First-principles data

At the r2SCAN level, Li$_4$CaZnFe$_4$O$_{10}$ in P1, triclinic shows a unit cell volume (20 atoms) of 231.8 Å³.
According to HSE06, Mg$_2$ZnSSe$_2$ in Cmc2$_1$, orthorhombic has a cell volume V of 577.0 Å³ and a number of atoms in the cell of 24.
At the PET-MAD-S 1.6 (machine-learned potential) level, Hf$_7$TiRu$_2$ in P1, triclinic shows a volume of the conventional unit cell (10 atoms) of 195.6 Å³ and a volume per atom of 19.56 Å³.
According to r2SCAN, Y$_3$NiIn$_2$Al$_3$ in P-62m, hexagonal has a volume of the conventional unit cell (Z = 1) of 192.4 Å³.
According to PBEsol, ScInN$_2$ in P-4m2, tetragonal has a cell volume V of 59.35 Å³ and a number of formula units Z of 1.
According to PBEsol, MnCdAl$_2$ in I4/mmm, tetragonal (remark: not the ground state; doubtful) has a cell volume V of 119.8 Å³, a number of formula units Z of 2 and a volume per atom of 14.97 Å³.
At the r2SCAN+rVV10 level, YScS$_2$ in R-3m, rhombohedral shows a cell volume (hexagonal axes, Z = 3) of 230.3 Å³.
At the HSE06 level, Rb$_2$TiCl$_4$Br$_2$ in I4/mmm, tetragonal shows a volume of the conventional unit cell (Z = 2) of 557.7 Å³.
At the PET-OMat-S (machine-learned potential) level, Sc2V2As3PO16 in Cm shows a cell volume of 599.6 Å³ and a number of atoms in the cell of 48.
At the r2SCAN level, TaCuGe in Pnma, orthorhombic shows a cell volume V (12 atoms) of 174.7 Å³.
At the r2SCAN level, antifluorite Li2Se in Fm-3m shows a unit cell volume (12 atoms) of 213.3 Å³ and a volume per atom of 17.77 Å³.
According to PBEsol, Nb$_2$InC MAX phase has a unit cell volume (8 atoms) of 123.3 Å³ and a volume per atom of 15.41 Å³.
At the PBEsol level, Sc4AlInN6 in Cm shows a unit-cell volume (24 atoms) of 263.5 Å³.
According to EAM (force field), Fe$_5$CoPd$_6$ in Immm, orthorhombic has a unit cell volume (24 atoms) of 319.7 Å³.
At the CHGNet 0.3.0 (machine-learned potential) level, B-Ta$_2$O$_5$ in C2/c, monoclinic shows a conventional cell volume of 349.3 Å³, a number of atoms in the cell of 28 and a volume per atom of 12.48 Å³.
According to PBEsol, orthorhombic Ag$_8$GeS$_6$ (remark: it relaxed far from the starting structure) has a cell volume V (Z = 4) of 1150 Å³.